Computed values

Cu2ZnSiSe2Te2 (space group C2) was studied in DFT (PBEsol), where its volume of the unit cell equals 372.8 Å³, its number of atoms in the cell equals 16 and its volume per atom equals 23.30 Å³.